DFT results

formula & symmetry & method & result \\
\hline
YScS2 & R3m & r²SCAN & principal EFG component Vzz at the Y site -0.54 ×10²¹ V/m²; ηQ(Y) 0.00; principal EFG component Vzz at the Sc site -0.52 ×10²¹ V/m²; ηQ(Sc) 0.00; Sc quadrupolar coupling constant CQ (absolute value) 2.77 MHz; Sc NQR frequency ν_NQR (highest line) 0.593 MHz \\
Y2PdTe & R-3m & r2SCAN+rVV10 & principal EFG component Vzz at the Y site -2.92 ×10²¹ V/m²; ηQ(Y) 0.00; principal EFG component Vzz at the Pd site 0.57 ×10²¹ V/m²; ηQ(Pd) 0.00; Pd quadrupolar coupling constant CQ (absolute value) 9.06 MHz; Pd NQR frequency ν_NQR (highest line) 2.72 MHz \\
RbTlMgCl6 & P312 & r2SCAN+rVV10 & principal EFG component Vzz at the Rb site -2.58 ×10²¹ V/m²; ηQ(Rb) 0.00; Rb quadrupolar coupling constant CQ (absolute value) 8.32 MHz; Rb NQR frequency ν_NQR (highest line) 4.16 MHz; principal EFG component Vzz at the Tl site 1.19 ×10²¹ V/m²; ηQ(Tl) 0.00 \\
C3H10Br3NSn & P21 & r2SCAN+rVV10 & principal EFG component Vzz at the N site -1.27 ×10²¹ V/m²; ηQ(N) 0.06; N quadrupolar coupling constant CQ (absolute value) 0.628 MHz; N NQR frequency ν_NQR (highest line) 0.481 MHz; principal EFG component Vzz at the Sn site -12.7 ×10²¹ V/m²; ηQ(Sn) 0.12 \\
Mg14AlCrO16 & Pmmm & r2SCAN+U & principal EFG component Vzz at the Al site -4.81 ×10²¹ V/m²; ηQ(Al) 0.43; Al quadrupolar coupling constant CQ (absolute value) 17.1 MHz; Al NQR frequency ν_NQR (highest line) 4.95 MHz; principal EFG component Vzz at the Cr site 7.83 ×10²¹ V/m²; ηQ(Cr) 0.45 \\
Ti4Sb & Imma & r²SCAN & principal EFG component Vzz at the Sb site -7.12 ×10²¹ V/m²; ηQ(Sb) 0.86; Sb quadrupolar coupling constant CQ (absolute value) 93.4 MHz; Sb NQR frequency ν_NQR (highest line) 25.3 MHz \\
CsIn3O5 & Pnma & r²SCAN & principal EFG component Vzz at the Cs site -9.72 ×10²¹ V/m²; ηQ(Cs) 0.04; Cs quadrupolar coupling constant CQ (absolute value) 0.806 MHz; Cs NQR frequency ν_NQR (highest line) 0.173 MHz \\
TlIn4Cl5 & I4/m & r2SCAN+rVV10 & principal EFG component Vzz at the Tl site -2.10 ×10²¹ V/m²; ηQ(Tl) 0.00; principal EFG component Vzz at the In site -1.18 ×10²¹ V/m²; ηQ(In) 0.54; In quadrupolar coupling constant CQ (absolute value) 22.1 MHz; In NQR frequency ν_NQR (highest line) 3.60 MHz \\
CaPt2SnSi & P4/nmm & r²SCAN & principal EFG component Vzz at the Ca site 1.36 ×10²¹ V/m²; ηQ(Ca) 0.00; Ca quadrupolar coupling constant CQ (absolute value) 1.34 MHz; Ca NQR frequency ν_NQR (highest line) 0.287 MHz; principal EFG component Vzz at the Sn site -12.1 ×10²¹ V/m²; ηQ(Sn) 0.00 \\
Fr2CeAg2Te4 & C2/m & r2SCAN+rVV10 & principal EFG component Vzz at the Fr site -13.7 ×10²¹ V/m²; ηQ(Fr) 0.10; principal EFG component Vzz at the Ag site -1.20 ×10²¹ V/m²; ηQ(Ag) 0.24 \\
Au4InSb & Cm & r²SCAN & principal EFG component Vzz at the In site 6.95 ×10²¹ V/m²; ηQ(In) 0.66; In quadrupolar coupling constant CQ (absolute value) 130 MHz; In NQR frequency ν_NQR (highest line) 20.8 MHz; principal EFG component Vzz at the Sb site -8.62 ×10²¹ V/m²; ηQ(Sb) 0.68 \\
SrAs & Immm & r2SCAN+rVV10 & principal EFG component Vzz at the Sr site -3.88 ×10²¹ V/m²; ηQ(Sr) 0.05; Sr quadrupolar coupling constant CQ (absolute value) 28.6 MHz; Sr NQR frequency ν_NQR (highest line) 4.76 MHz; principal EFG component Vzz at the As site 31.1 ×10²¹ V/m²; ηQ(As) 0.06 \\
C18H12Cl3OP & P-1 & r2SCAN+rVV10 & principal EFG component Vzz at the P site -1.23 ×10²¹ V/m²; ηQ(P) 0.08; principal EFG component Vzz at the O site 8.42 ×10²¹ V/m²; ηQ(O) 0.04; O quadrupolar coupling constant CQ (absolute value) 5.21 MHz; O NQR frequency ν_NQR (highest line) 1.56 MHz \\
CuSnO(AsO4) & C2/c & r²SCAN & principal EFG component Vzz at the Cu site -5.32 ×10²¹ V/m²; ηQ(Cu) 0.68; Cu quadrupolar coupling constant CQ (absolute value) 28.3 MHz; Cu NQR frequency ν_NQR (highest line) 15.2 MHz; principal EFG component Vzz at the Sn site -14.3 ×10²¹ V/m²; ηQ(Sn) 0.42 \\
RbLu(SeO3)2 & P63mc & r²SCAN & principal EFG component Vzz at the Rb site 2.40 ×10²¹ V/m²; ηQ(Rb) 0.00; Rb quadrupolar coupling constant CQ (absolute value) 7.76 MHz; Rb NQR frequency ν_NQR (highest line) 3.88 MHz; principal EFG component Vzz at the Lu site 8.43 ×10²¹ V/m²; ηQ(Lu) 0.00 \\
La2Ir4CuGe3 & P-4m2 & r²SCAN & principal EFG component Vzz at the La site 2.50 ×10²¹ V/m²; ηQ(La) 0.99; La quadrupolar coupling constant CQ (absolute value) 12.5 MHz; La NQR frequency ν_NQR (highest line) 2.39 MHz; principal EFG component Vzz at the Cu site -1.27 ×10²¹ V/m²; ηQ(Cu) 0.00 \\